DFT results

Calculations on a S self-interstitial in Hg3CdS4 in Pmn21 (defect formation energy minimized over growth conditions) with r2SCAN+rVV10 with HSE06 band edges (remark: further charges may be stable) yield a formation energy with Fermi level at valence band top (charge +4) of 0.04 eV, a formation energy with Fermi level at valence band top (charge +3) of 0.17 eV, a formation energy with Fermi level at valence band top (charge +2) of 0.09 eV, a formation energy with Fermi level at valence band top (charge +1) of 0.68 eV and a formation energy with Fermi level at valence band top (charge 0) of 1.14 eV.
Calculations on Na3Ce3GeS8 in R-3m with r2SCAN+rVV10 yield a mean Bader charge (Na) of 0.86 e, a mean Bader charge (Ce) of 1.94 e, a mean Bader charge (Ge) of 0.94 e and a mean Bader charge (S) of -1.17 e.
Calculations on Ba2CuUO6 in I4/mmm with r2SCAN shifted to the HSE06 gap yield a refractive index at 589 nm (across c) of 2.24 and a refractive index at 589 nm (along c) of 2.12.
Calculations on Zn5Te2SSe2 in P1 (P1 order with 67% unlike pairs) with Stillinger-Weber (force field) yield a volume of 24.5 Å³ per atom.
With r2SCAN+rVV10, we obtain for Tl2ReOCl5 in I4mm a volume of 24.6 Å³ per atom.
Calculations on Zr2Ni2In in Cmmm with r2SCAN meta-GGA yield a field gradient Vzz (Zr) of -2.53 ×10²¹ V/m², a field gradient's asymmetry (Zr) of 0.85, a quadrupole coupling size (Zr) of 10.8 MHz, a highest NQR line (Zr) of 2.92 MHz, a field gradient Vzz (Ni) of 6.19 ×10²¹ V/m² and a field gradient's asymmetry (Ni) of 0.08.
Calculations on stannic sulfate (Sn(SO4)2) in P21/c with r2SCAN meta-GGA yield a computed band gap of 3.74 eV.
With r2SCAN meta-GGA, we obtain for La2ZrS5 in Pnma (at 300 K) a cubic forces at classical thermal displacements percent of harmonic of 15, a four phonon percent of heat carrying phonons scattering of 8 and a tunnelling percent of conductivity of 13.
With r2SCAN meta-GGA, we obtain for Cu2Al2TeS3 in C2 a powder d of 7.67 pm/V, a largest d with pump and harmonic polarised alike of 13.0 pm/V and a Miller ratio of 0.040 pm/V.
With HSE06 hybrid DFT, we obtain for bismuth oxysulphide (Bi2O2S) in Pnnm a computed band gap of 1.53 eV.
Calculations on Zn substituting for Ni in 2H-BaNiO3 in P63/mmc (1 in 6) with GGA-PBEsol yield a computed widest gap near the Fermi level of 1.141 eV and a computed gap between filled and empty levels of 0.000 eV.
With r2SCAN+U, we obtain for MgTi2O4 in I41/a an electrons per atom (filled shells, Ti 3d) of 2.1, a band centre from the valence band top (filled shells, Ti 3d) of -3.41 eV, an electrons per atom (filled shells, O 2p) of 5.1 and a band centre from the valence band top (filled shells, O 2p) of -5.02 eV.
Calculations on silicon monoselenide (SiSe) in Cmc21 with r2SCAN+rVV10 yield a rms displacement at 298 K (Si, a) of 0.093 Å, a rms displacement at 298 K (Si, b) of 0.138 Å, a rms displacement at 298 K (Si, c) of 0.104 Å, a rms displacement at 298 K (Se, a) of 0.091 Å, a rms displacement at 298 K (Se, b) of 0.138 Å and a rms displacement at 298 K (Se, c) of 0.165 Å.
With r2SCAN meta-GGA, we obtain for Ca3ZnAl4O10 in Pca21 a largest Pockels coefficient of 0.27 pm/V, a largest n3r of 1.35 pm/V and a largest n3r over the permittivity along the field of 0.14 pm/V.
With HSE06 hybrid DFT, we obtain for C7H7BrOS in P212121 a computed band gap of 4.57 eV.
With r2SCAN meta-GGA, we obtain for LaCuIn5 in P4/mmm a states at the Fermi level of 0.43 per eV per atom.
Calculations on Y3Sn2Si2 in C2/m with r2SCAN meta-GGA yield a mean interband ε2 from 800 to 2500 nm of 27.
Calculations on AuP10 in P-1 with r2SCAN meta-GGA yield a r2SCAN gap without the coupling of 1.07 eV.
With r2SCAN meta-GGA, we obtain for Y2Ni2Se in R-3m a net magnetic moment of 0.00 μB per atom.
Calculations on ScP on GaN(0001) with r2SCAN meta-GGA yield an interface energy of 1.23 J/m².
With r2SCAN+rVV10, we obtain for Tl2Ca(SeO3)2 in C2/m a field gradient Vzz (Tl) of 12.5 ×10²¹ V/m², a field gradient's asymmetry (Tl) of 0.89, a field gradient Vzz (Ca) of 2.47 ×10²¹ V/m², a field gradient's asymmetry (Ca) of 0.16, a quadrupole coupling size (Ca) of 2.43 MHz and a highest NQR line (Ca) of 0.520 MHz.
Calculations on amorphous Si55Al27B11Ti7 oxide with r2SCAN+rVV10 (remark: a learned potential made the glass; the cells have voids) yield a mean Born charge (Al) of 2.72 e, a mean Born charge (B) of 2.25 e, a mean Born charge (O) of -1.68 e, a mean Born charge (Si) of 3.26 e and a mean Born charge (Ti) of 3.79 e.
With r2SCAN+rVV10, we obtain for C2H8BrN in C2/c a hole mass (at 15° from [101]) of 1.6 m_e, a hole mass (at 17° from [10−1]) of 3.7 m_e and a hole mass (along b) of 8.6 m_e.
Calculations on Mg6IrGa2 in P-62m with r2SCAN meta-GGA yield a permittivity at 633 nm (ε1) of -13 and a permittivity at 633 nm (ε2) of 28.